First-principles data

Task: estimate the TPSS result for a Sb-on-S substitution (SbS) in galena (PbS) (Fm-3m) (12.5% Sb substitution) (remark: doubtful).
Answer: total magnetic moment per cell 0.185 μB and maximum atom-resolved spin moment 0.030 μB

Q: What does r²SCAN give for a randomly mixed alloy of Y$_{0.5}$Sc$_{1.5}$Si$_{2}$O$_{7}$ (C2/m)?
A: The formation enthalpy is -3.45 eV per atom.

Q: What does r²SCAN+rVV10 give for BTe (R-3m) (at a temperature of 300 K)?
A: The median speed of the phonons responsible for heat conduction along the hardest heat-flow direction is 1.4 km/s and the κ-weighted median phonon lifetime for transport along the least conductive direction is 190 ps.

Q: What does Boltzmann equation in the hybrid HSE06 give for Ag$_{4}$CdP$_{12}$ (P2$_{1}$/c) (temperature: 300)?
A: The HSE06-BTE average phonon linewidth normalized by frequency at 300 K is 3.50 %.

Q: What does r²SCAN give for Mn$_{5}$Rh$_{6}$Sb (Immm)?
A: The Mn 3d PDOS at E$_{F}$ (states/eV/Mn atom) is 0.45, the Rh 4d PDOS at E$_{F}$ (states/eV/Rh atom) is 0.45, the Sb 5s PDOS at E$_{F}$ (states/eV/Sb atom) is 0.026 and the Sb 5p PDOS at E$_{F}$ (states/eV/Sb atom) is 0.12.

Task: estimate the r²SCAN result for Zr$_{5}$Pb$_{3}$Sb (P6$_{3}$/mcm).
Answer: formation enthalpy -0.50 eV per atom

Q: What does r²SCAN give for Sr$_{3}$Ag$_{2}$Ga$_{4}$ (C2/m)?
A: The reflectance at 450 nm is 48 %, the reflectance at 550 nm is 62 %, the reflectance at 633 nm is 67 % and the reflectance at 650 nm is 67 %.

Q: What does optB86b-vdW give for YAlO3 (Pnma) (at 3 GPa)?
A: The calculated lowest direct bandgap is 5.669 eV.

Q: What does GGA-PBEsol give for LiSbF$_{6}$ (Fm-3m)?
A: The G$_{Hill}$ is 16.40 GPa, the modulus of elasticity (Hill average) is 42.12 GPa, the C$_{11}$ is 60.72 GPa, the C$_{12}$ is 18.39 GPa and the C$_{44}$ is 13.82 GPa.

Task: estimate the GGA-PBEsol result for NbV7C8 (P3m1).
Answer: reflectance at 589 nm 40.88 %, 589 nm refractive index 3.055, extinction coefficient κ (λ = 589 nm) 2.056, 193 nm refractive index 2.118 and extinction coefficient κ (λ = 193 nm) 2.799

Q: What does r²SCAN+rVV10 give for Ac$_{2}$SnI$_{2}$ (R-3m)?
A: The electron band mass is 0.41 m_e.

Task: estimate the r²SCAN+rVV10 shifted to the HSE06 gap result for Ca(NH$_{3}$BH$_{3}$)$_{2}$(BH$_{4}$)$_{2}$ (Aea2).
Answer: threshold energy for direct absorption of 1 per micrometer 7.14 eV, calculated energy difference ΔE (absorption onset minus band gap) 0.06 eV, threshold energy for direct absorption of 10 per micrometer 7.39 eV, direct-transition absorption coefficient α(589 nm) 0.00 per μm and ideal solar cell efficiency for a 0.5 μm thick absorber with direct absorption only 0.0 %

Task: estimate the r²SCAN result for Hf$_{3}$NiIr$_{2}$Zn$_{2}$Al (Amm2).
Answer: imaginary part of the dielectric constant due to interband transitions at 0.5 eV 103, imaginary part of the dielectric constant due to interband transitions at 0.75 eV 63, imaginary part of the dielectric constant due to interband transitions at 1 eV 30, imaginary part of the dielectric constant due to interband transitions at 1.25 eV 20, imaginary part of the dielectric constant due to interband transitions at 1.5 eV 23 and imaginary part of the dielectric constant due to interband transitions at 2 eV 18

Task: estimate the r²SCAN+U result for KGaUCl6 (P-31c).
Answer: E above hull 118 meV/atom and density 3.06 g/cm³

Q: What does r²SCAN+rVV10 give for C$_{2}$H$_{8}$N$_{6}$NiS$_{2}$ (P2$_{1}$/c) (remark: doubtful)?
A: The hole effective mass (harmonic mean over directions) is 4.524 m_e.

Task: estimate the r²SCAN result for Ti4Mn3Rh (P4/mmm) (-1.5% uniaxial strain along [110]) (remark: doubtful: the average over energy may be far from the value at the Fermi level itself, and can even change the other way).
Answer: density of electronic states g(E) within roughly 0.2 eV on either side of the Fermi level 0.807 states/eV per atom